| formula | space group | case | theory | AMSET-calculated n-type mobility at 900 K along the axis with the second-highest mobility [cm²/Vs] | relative contribution of polar optical phonons to electron scattering in the pure crystal at 900 K [%] | polar optical phonon scattering rate of electrons in the pure crystal at 900 K [per ps] | electron mobility at n = 10¹⁹ cm⁻³ and 900 K (AMSET) [cm²/Vs] | electrical conductivity σ calculated with AMSET for 10¹⁹ cm⁻³ electron doping at 900 K [S/cm] | peak n-type thermoelectric power factor S²σ at 900 K along the most favorable axis, from AMSET [μW/(cm K²)] |
|---|---|---|---|---|---|---|---|---|---|
| orthorhombic TaZn2N3 | Cmc21, orthorhombic | temperature: 900, carriers: electrons, doping: 19 | r2SCAN | 4 | 98 | 276.0 | 6 | 9 | 17.2 |